Calculated properties

| Formula | Space group | Theory | Remark | ΔE_mix vs. I-42m AgCuIn2Se4 and I-42m AgCuTl2Se4 [meV atom⁻¹] |
|---|---|---|---|---|
| AgCuInSe4Tl | I-4, no. 82 | TPSS | doubtful: it includes the strain energy of another functional's geometry | 0.433 |